Computed values

r2SCAN+rVV10 run on LiMn4P3 (space group I-4m2) finished: cell volume V (16 atoms) = 287.0 Å³
LDA run on ordered Ga0.75Al0.25N (space group Cm, no. 8) finished: cell volume = 174.3 Å³, number of atoms in the cell = 16